DFT results

Na3VS3Se (space group R3m) was studied in MACE-MPA-0 (machine-learned potential) (remark: without LO-TO splitting), where its highest-frequency Γ mode without LO–TO splitting equals 445 cm⁻¹.